| Formula | Symmetry | Theory | Remark | Result |
|---|---|---|---|---|
| TiHf2NbO8 | Cmm2 | PBE | another spin order may be lower | net magnetic moment 0.99 μB/formula unit |
| Zn2Mo3O8 | P63mc | r2SCAN | - | total magnetic moment 0.00 μB/formula unit |
| LiLaNpO5 | No. 15 | r2SCAN | - | magnetic moment 0.00 μB/formula unit |
| Tl2MnNb6O18 | P-3m1 | r2SCAN | another spin order may be lower | total magnetic moment per formula unit 3.00 μB |
| tetragonal InTe | No. 140 | r2SCAN+rVV10 | - | net moment 0.00 μB per formula unit |
| PbSnTe2 | No. 166 | r2SCAN | - | magnetic moment 0.00 μB per formula unit |
| PdO2 | No. 164 | r2SCAN+U | - | net moment per formula unit 0.00 μB |
| PbTc(PO4)2 | No. 12 | r2SCAN | - | total spin moment per formula unit 0.00 μB |